Within r2SCAN meta-GGA, Li6BN3 (space group P63/m) is found to have a conventional cell volume (20 atoms) of 161.8 Å³.